When GaAg₅La₆ [Immm] is calculated with r2SCAN, the ΔE_f is -0.32 eV per atom.
When ScTa5 [P-62m] is calculated with LAK, the ΔE_f is 0.26 eV per atom.
When alpha-GaLi₅O₄ is calculated with r2SCAN, the ΔE_f is -2.10 eV per atom.
When Sc₃O₄Br [P4/mmm] is calculated with rMS-RPBEl, the ΔE_f is -2.94 eV per atom.
When BiInO3 [P-1] is calculated with r2SCAN, the ΔE_f is -1.54 eV per atom.
We ran PET-OMAD-S (machine-learned potential) on BiBa [P-6m2] and found that its ΔE_f is -0.87 eV per atom.
When Zn₄CuPt₃ [I4/mmm] is calculated with r2SCAN, the ΔE_f is -0.51 eV per atom.
When IrCu3Al2 [Cmmm] is calculated with PBEsol, the ΔE_f is -0.29 eV per atom.